Simulation summary

Formula; Symmetry; Theory; Unit cell volume (4 atoms) [Å³]
CoGaNi2; P4/mmm, no. 123; r2SCAN; 45.31